Task: estimate the r2SCAN+rVV10 result for Ba₃Bi₄ (Cmcm).
Answer: 5p orbital population per Ba atom (occupied states) 6.0, Ba 5p-band center vs. E_F (occupied states) -14.12 eV, 6s orbital population per Bi atom (occupied states) 1.9, Bi 6s-band center vs. E_F (occupied states) -10.62 eV, 6p orbital population per Bi atom (occupied states) 4.0 and Bi 6p-band center vs. E_F (occupied states) -2.14 eV

Task: estimate the r2SCAN result for Cu₆Zn₃Al (P2₁/m).
Answer: 3d orbital population per Cu atom (occupied states) 9.8, Cu 3d-band center vs. E_F (occupied states) -3.46 eV, 3d orbital population per Zn atom (occupied states) 10, Zn 3d-band center vs. E_F (occupied states) -7.80 eV, 3p orbital population per Al atom (occupied states) 2.9 and Al 3p-band center vs. E_F (occupied states) -4.21 eV

Q: What does r2SCAN give for ZrSn₃ (Cmcm)?
A: The 4d orbital population per Zr atom (occupied states) is 3.2, the Zr 4d-band center vs. E_F (occupied states) is -2.49 eV, the 5s orbital population per Sn atom (occupied states) is 1.4, the Sn 5s-band center vs. E_F (occupied states) is -7.86 eV, the 5p orbital population per Sn atom (occupied states) is 2.6 and the Sn 5p-band center vs. E_F (occupied states) is -3.67 eV.

Q: What does r2SCAN give for NbNiRhIn (F-43m)?
A: The 5s orbital population per In atom (occupied states) is 1.1, the In 5s-band center vs. E_F (occupied states) is -7.10 eV, the 5p orbital population per In atom (occupied states) is 2.4 and the In 5p-band center vs. E_F (occupied states) is -3.62 eV.

Task: estimate the r2SCAN result for Tl₂Rh₂US₆ (C2/m).
Answer: 5f orbital population per U atom (occupied states) 3.0, normalized first moment of the occupied U 5f projected density of states about the VBM -0.77 eV, 3p orbital population per S atom (occupied states) 4.4 and normalized first moment of the occupied S 3p projected density of states about the VBM -3.64 eV

Task: estimate the r2SCAN+rVV10 result for K₄PaPu₃Te₈ (R3̄m).
Answer: 3p orbital population per K atom (occupied states) 6.0, K 3p-band center vs. E_F (occupied states) -14.97 eV, 6d orbital population per Pa atom (occupied states) 2.4, 5f orbital population per Pa atom (occupied states) 1.8, Pa 5f-band center vs. E_F (occupied states) -1.22 eV and 6d orbital population per Pu atom (occupied states) 1.9

Q: What does r2SCAN+rVV10 give for Pd₂VTe₆ (C2/m)?
A: The 4d orbital population per Pd atom (occupied states) is 9.1, the Pd 4d-band center vs. E_F (occupied states) is -3.90 eV, the 3d orbital population per V atom (occupied states) is 3.8, the V 3d-band center vs. E_F (occupied states) is -1.48 eV, the 5s orbital population per Te atom (occupied states) is 1.9 and the Te 5s-band center vs. E_F (occupied states) is -11.45 eV.

Q: What does r2SCAN give for Mg₂Al₃TiS₈ (R3̄m)?
A: The 3p orbital population per Al atom (occupied states) is 1.7, the 3d orbital population per Ti atom (occupied states) is 2.5, the normalized first moment of the occupied Ti 3d projected density of states about the VBM is -2.50 eV, the 3p orbital population per S atom (occupied states) is 4.9 and the normalized first moment of the occupied S 3p projected density of states about the VBM is -3.64 eV.